Computed values

PET-OMAD-S (machine-learned potential) predicts that AlBN2 in R3m has a K0 of 249 GPa.
DFT (r2SCAN) gives SnEuP in P4/nmm a K0 of 51 GPa.